Computed values

compound  symmetry  case  functional  remark  result
K2Tl3Br5  C2/m  -  hybrid DFT (HSE06)  -  calculated least direct gap 3.35 eV; calculated band gap with spin-orbit coupling 3.03 eV; calculated least direct gap with spin-orbit coupling 3.18 eV
GaZrSc₂O  P4/mmm  -  DFT (r2SCAN)  -  interband ε2 (0.5 eV) 32; interband ε2 (0.75 eV) 24; interband ε2 (1 eV) 21; interband ε2 (1.25 eV) 20; interband ε2 (1.5 eV) 16; interband ε2 (2 eV) 25
BiGd₆O₁₂  R3̄  XPS O 1s signal, reference: IrO2, in space group 136  DFT (r2SCAN)  -  binding energy from the Fermi level 527.15 eV; binding energy shift -2.85 eV; initial state part of the shift -3.38 eV; screening part of the shift 0.54 eV
Sn₃Sc₄  I4̄3d  -  DFT (r2SCAN)  -  density 5.31 g/cm³; energy above competing phases 13 meV/atom; cohesive energy 4.40 eV/atom; states at Fermi level 0.18 per eV per atom
SnSrF₆  Fm3̄m  p-type carriers  HSE06 + SOC  The holes are so heavy that they may hop rather than move in bands, which the calculation assumes  Seebeck coefficient at 600 K (doping 1e+18 per cm³) 892 μV/K; Seebeck coefficient at 600 K (doping 1e+19 per cm³) 693 μV/K; Seebeck coefficient at 600 K (doping 1e+20 per cm³) 495 μV/K; Seebeck coefficient at 600 K (doping 1e+21 per cm³) 296 μV/K
Cd2ZnSe2S  Cmc21  self-trapped electron  r2SCAN+rVV10  no self-trapped carrier was found  trapping energy 0.00 eV
Au₂BaO₂  I4₁/amd  -  DFT (r2SCAN)  -  density 9.77 g/cm³; energy above competing phases 77 meV/atom; cohesive energy 4.18 eV/atom
ReAuO₄  I4̄  -  DFT (r2SCAN)  doubtful: it relaxed to a cell whose proportions differ from the given one's by over 8%  lowest optical phonon at the zone centre (negative if imaginary) -71.98 cm⁻¹
BP3N6  P21/c  -  DFT (r2SCAN)  -  elastic constant (C46) 46.1 GPa
NiNb3S6  P6322  (10-10) surface, ending in Nb2S4 over NiNb2S4  DFT (r2SCAN)  -  work function 4.5 eV
Pt₃Pd₂Ti₃  Immm  -  DFT (r2SCAN)  -  mean Bader charge (Ti) 1.60 e; mean Bader charge (Pd) -0.50 e; mean Bader charge (Pt) -1.27 e
SnNi₄Sb  P4mm  +1.5% shear strain between [001] and [110]  DFT (r2SCAN)  -  mean distance to the nearest neighbour 2.518 Å; shortest distance from Ni to its first shell of neighbours 2.493 Å; longest distance from Ni to its first shell of neighbours 2.658 Å
CdHgBaSb₂  Pnma  temperature: 600, bands: hse06, carriers: electrons, doping: 19  phonons at Γ and the response to a field (r2SCAN+rVV10)  -  static permittivity, as AMSET was given it 32.0; polar phonon's effective energy 11 meV
BiTe₂Cl₄  P1̄  -  PET-OMat-S+D3(BJ) (machine-learned potential)  without LO-TO splitting  highest zone-center phonon frequency 254 cm⁻¹
Nb₇Ta₅  Cmmm  -  DFT (r2SCAN)  -  colour CIELAB (L*) 74; colour CIELAB (a*) 3; colour CIELAB (b*) -3; colour CIELAB (C*) 4
GaBa₂AsTe₅  Pnma  -  r2SCAN+rVV10  -  electron mass (along b) 0.27 m_e; electron mass (along a) 0.36 m_e; electron mass (along c) 0.69 m_e